Calculated properties

r2SCAN+U run on SrNi(SeO4)2 (space group R-3) (remark: without LO-TO splitting) finished: ω_max(Γ) = 894 1/cm
r2SCAN run on ScAl2N3 (space group I-4m2), -0.75% uniaxial strain along [100] (remark: without LO-TO splitting) finished: ω_max(Γ) = 770 1/cm
r2SCAN run on Ca4H6BrCl (space group C2/m), (010) biaxial strain, ε_∥ = +1.5%, ε_⊥ = 0 (remark: without LO-TO splitting) finished: ω_max(Γ) = 1134 1/cm
PBEsol run on fergusonite YNbO4 (space group C2/c) (remark: without LO-TO splitting) finished: ω_max(Γ) = 801 1/cm; vs lab value: highest zone-centre phonon 815 cm⁻¹ (M fergusonite (monoclinic), powder, Raman-active modes only, Raman spectroscopy)
r2SCAN run on CaAu2F8 (space group I422) (remark: without LO-TO splitting) finished: ω_max(Γ) = 583 1/cm
MACE-MPA-0 (machine-learned potential) run on Ni3Ag2Cu2 (space group C2/m) (remark: without LO-TO splitting) finished: ω_max(Γ) = 237 1/cm
vdW-DF2 run on Al2TeSe (space group P-6m2) (remark: without LO-TO splitting) finished: ω_max(Γ) = 418 1/cm
r2SCAN run on Nb4SiSe8 (space group R3m) (remark: without LO-TO splitting) finished: ω_max(Γ) = 362 1/cm
BEEF-vdW run on BaHfV2O8 (space group P-3m1) (remark: without LO-TO splitting) finished: ω_max(Γ) = 945 1/cm
r2SCAN run on AgRhF4 (space group P21/c) (remark: without LO-TO splitting) finished: ω_max(Γ) = 541 1/cm
rVV10 run on Hf3Se4Te2 (space group P-3m1) (remark: without LO-TO splitting) finished: ω_max(Γ) = 207 1/cm
r2SCAN run on dizirconium silicide (space group I4/mcm) (remark: without LO-TO splitting) finished: ω_max(Γ) = 339 1/cm
HSE06 run on HfZrCu2 (space group P4mm) (remark: without LO-TO splitting) finished: ω_max(Γ) = 206 1/cm
PBEsol run on TaIrCuIn (space group F-43m) (remark: without LO-TO splitting) finished: ω_max(Γ) = 182 1/cm
r2SCAN run on BaCa2In6O12 (space group P-6) (remark: without LO-TO splitting) finished: ω_max(Γ) = 612 1/cm
PBEsol run on LiBr2 (space group P-1) (remark: without LO-TO splitting) finished: ω_max(Γ) = 289 1/cm